First-principles data

Crystal; Space group; Theory; Result
O3Sr2Zn; Pnma, No. 62; DFT (r2SCAN); "CV,m at 50 K 24.6 J/(mol K); CV,m at 100 K 65.4 J/(mol K); CV,m at 200 K 111.0 J/(mol K); CV,m at 298 K 129.0 J/(mol K); CV,m at 600 K 144.0 J/(mol K); CV,m at 1000 K 147.6 J/(mol K)"
YZn9In2; R-3m; DFT (r2SCAN); "E above hull 101 meV/atom; cohesive energy (E_coh) 1.97 eV per atom; density of states at the Fermi level 0.30 per eV per atom; bare Sommerfeld coefficient 8.5 mJ/(mol K²); calculated density 7.36 g/cm^3"